[DFT-r2SCAN] In2Ti6O [C2/m]: C44 = 46.7 GPa, C55 = 77.3 GPa, C66 = 51.2 GPa, C15 = 10.0 GPa, C25 = -14.4 GPa, C35 = -4.3 GPa
[DFT-r2SCAN] AuRhFe4 [F-43m]: C11 = 257 GPa, C12 = 143 GPa, C44 = 109 GPa
[DFT-r2SCAN] PtBiO3 [P21/m]: C11 = 197 GPa, C12 = 97.5 GPa, C13 = 119 GPa, C22 = 286 GPa, C23 = 90.7 GPa, C33 = 285 GPa
[r2SCAN+U] Al2Fe3Si3O12 [Cc]: C46 = 0.1 GPa
[DFT-r2SCAN] LiBC4O8 [Pnma]: C11 = 32.8 GPa, C12 = 3.6 GPa, C13 = 14.9 GPa, C22 = 62.6 GPa, C23 = 6.2 GPa, C33 = 29.5 GPa
[r2SCAN+rVV10] Ba2TmInSe5 [Cmc21]: C44 = 20.7 GPa, C55 = 34.1 GPa, C66 = 26.2 GPa
[r2SCAN+rVV10] C12H8CuN5S2 [P-1]: C24 = 1.1 GPa, C25 = -2.4 GPa, C26 = -1.5 GPa, C34 = 2.7 GPa, C35 = -4.4 GPa, C36 = -0.9 GPa
[r2SCAN+U] magnesium manganite [Cc]: C44 = 49.7 GPa, C55 = 58.1 GPa, C66 = 75.9 GPa, C15 = 20.7 GPa, C25 = -25.9 GPa, C35 = 1.4 GPa